Calculated properties

Mo3P (I-42m), (100) surface, ending in Mo over P (out of Mo2P), 2 Mo (out of Mo2P) and 2 Mo by r2SCAN meta-GGA -> vertical relaxation of surface molybdenum (negative towards the centre of the slab) -0.25 Å